Calculated properties

With PBE, we obtain for double perovskite Sr2InTaO6 a density of 6.83 g/cm³, an energy above competing phases of -26 meV/atom and a cohesive energy of 5.92 eV/atom.

Calculations on rhombohedral RhTe6Cl3 (R-3c) with r²SCAN+rVV10 yield a volume of 29.0 Å³/atom.

Calculations on trigonal YSiBO5 (P31) with r2SCAN yield a density of 4.12 g/cm³ and a cohesive energy of 6.87 eV/atom.

Calculations on rock-salt zirconium monoarsenide with PBEsol with the coupling to phonons yield a Sommerfeld coefficient γ of 4.23 mJ/(mol K²).

With r2SCAN, we obtain for cubic Mn3Ni4Al (Im-3m) a lead of parallel spins over the best other order of 64 meV per magnetic atom.

Calculations on hexagonal VC2 (P6/mmm) (cell parameters taken from VB2) with PBEsol yield a lowest optical phonon at the zone centre (negative if imaginary) of -479.0 cm⁻¹.

Calculations on hexagonal Mg3TiB8 (P6/mmm) with r2SCAN (remark: doubtful: it includes the strain energy of another functional's geometry) yield a formation energy of -0.37 eV/atom.

With PBE, we obtain for trigonal ZrSiC2 (P3m1) a volume of 13.5 Å³/atom.